## ordered YSb$_{0.75}$As$_{0.25}$ (space group Pm-3m, No. 221)
GGA-PBEsol results
mean linear thermal expansion coefficient at 300 K: 10.79 10⁻⁶/K
mean Grüneisen parameter at 300 K: 1.536
heat capacity at constant pressure at 300 K: 48.78 J/(mol K)
entropy at 298.15 K: 76.10 J/(mol K)

## Ti$_2$Ta$_2$Co (space group I4/mmm, No. 139)
r2SCAN meta-GGA results
energy above hull: 82 meV/atom
cohesive energy: 6.09 eV/atom
states at Fermi level: 1.04 per eV per atom
unenhanced Sommerfeld coefficient: 12.30 mJ/(mol K²)
density: 10.74 g/cm³
formation energy with spin-orbit coupling: -0.092 eV/atom